Calculated properties

Q: What does DFT-r2SCAN give for NaH [Pm-3m]?
A: The electron band mass is 0.46 mₑ.

Task: estimate the r2SCAN+rVV10 result for rhombohedral SrZnSbBr [R-3m].
Answer: electron band mass 0.10 mₑ

Q: What does DFT (LDA) give for LaYO3 [P-6m2] (-0.8% biaxial strain in the (0001) plane)?
A: The electron band mass is 0.52 mₑ.

Task: estimate the PBEsol+D3(BJ) result for Cs3RbSe2 [P-4m2].
Answer: electron band mass 0.32 mₑ

Task: estimate the r2SCAN+rVV10 result for monoclinic Mg4NCl5 [C2/m].
Answer: electron band mass 0.37 mₑ

Task: estimate the DFT-r2SCAN result for tetragonal KAuO [I4/mmm].
Answer: electron band mass 0.58 mₑ

Task: estimate the HSE06+D3 result for orthorhombic chlorine [Cmce] (uniaxial [100] strain of +2.25%, laterally clamped).
Answer: electron band mass 4.39 mₑ

Task: estimate the r2SCAN+rVV10 result for trigonal Li2HfBr6 [P-31c].
Answer: electron band mass 3.30 mₑ

Task: estimate the TASK result for monoclinic TlInCl2F4 [C2/m].
Answer: electron band mass 0.74 mₑ

Task: estimate the r2SCAN+rVV10 result for Tl2GeBrCl3 [I4mm].
Answer: electron band mass 0.31 mₑ

Task: estimate the r2SCAN+U result for Ce2O3 [Ia-3].
Answer: electron band mass 0.82 mₑ

Q: What does r2SCAN+U give for orthorhombic LuMn2O5 [Pbam]?
A: The electron band mass is 4.00 mₑ.

Q: What does r2SCAN+rVV10 give for monoclinic CsRb2InBr3Cl [Pm]?
A: The electron band mass is 0.68 mₑ.

Q: What does rVV10 give for 1T-Gd2CCl2 [P-3m1]?
A: The electron band mass is 0.29 mₑ.

Q: What does DFT-r2SCAN give for tetragonal KBaPuO4 [I4mm]?
A: The electron band mass is 8.40 mₑ.

Q: What does r2SCAN, without spin-orbit coupling, over all directions give for calcite LuBO3 [R-3c]?
A: The electron band mass is 0.48 mₑ.

Task: estimate the DFT-r2SCAN result for tetragonal CaMgPH [P4/nmm].
Answer: electron band mass 0.41 mₑ

Task: estimate the DFT-PBEsol result for orthorhombic Mg3Te2Se [Immm] (remark: doubtful).
Answer: electron band mass 0.23 mₑ

Q: What does LAK give for triclinic RbCdYBrCl5 [P1]?
A: The electron band mass is 0.65 mₑ.

Q: What does r2SCAN+U+rVV10 give for K2Cu2MnCl6 [C2/m]?
A: The electron band mass is 0.52 mₑ.

Task: estimate the r2SCAN+rVV10 result for rhombohedral Na2TlAgBr6 [R3].
Answer: electron band mass 0.50 mₑ

Task: estimate the DFT-r2SCAN result for monoclinic YAcW2N6 [C2/c].
Answer: electron band mass 2.70 mₑ

Q: What does N12 give for rhombohedral PbSrPBr [R3m]?
A: The electron band mass is 0.28 mₑ.

Task: estimate the r2SCAN+rVV10 result for triclinic CdGa2TeSe3 [P1].
Answer: electron band mass 0.17 mₑ